Calculated properties

YScO2S (space group P4mm, tetragonal) was studied in r2SCAN meta-GGA, where its cell volume (5 atoms) equals 85.10 Å³ and its volume per atom equals 17.02 Å³.
Ta2VRh (space group P4/mmm, tetragonal) was studied in HSE06 hybrid DFT, where its conventional cell volume (4 atoms) equals 62.21 Å³ and its volume per atom equals 15.55 Å³.
Within MACE-MPA-0 (machine-learned potential), Sr8Bi3SbO2 (space group Amm2, orthorhombic) is found to have a unit cell volume (Z = 2) of 889.9 Å³.
Within r2SCAN meta-GGA, Mg3Sc (space group P63/mmc) is found to have a volume of the unit cell of 182.6 Å³ and a number of atoms in the cell of 8.
Within r2SCAN meta-GGA, Mg6As3P (space group Ia-3, cubic) is found to have a volume of the unit cell of 1840 Å³ and a number of formula units Z of 8.
Within r2SCAN+rVV10, RbCuAuSe2 (space group Cmme, orthorhombic) is found to have a unit-cell volume of 509.0 Å³, a number of formula units Z of 4 and a volume per atom of 25.45 Å³.
Y2Ni2AlGa3 (space group Cm) was studied in r2SCAN meta-GGA, where its cell volume V (16 atoms) equals 276.6 Å³.
Within r2SCAN+rVV10, Cs6US6 (space group R-3) is found to have a conventional cell volume (hexagonal axes) of 1331 Å³ and a number of formula units Z of 3.
α-V2O5 (space group Pmmn) was studied in DFT-LDA (remark: doubtful: it relaxed to a cell whose proportions differ from the given one's by over 8%), where its cell volume (Z = 2) equals 163.0 Å³.
CoHf2Se6 (space group P-3m1, trigonal) was studied in r2SCAN+rVV10, where its volume of the unit cell (9 atoms) equals 203.3 Å³.
Within DFT (PBE), V2CrB (space group Pnma, orthorhombic) is found to have a unit cell volume of 175.7 Å³ and a number of atoms in the cell of 16.
Within SOGGA, ZrSn2 (space group Cmcm, orthorhombic) is found to have a cell volume of 265.3 Å³, a number of atoms in the cell of 12 and a volume per atom of 22.11 Å³.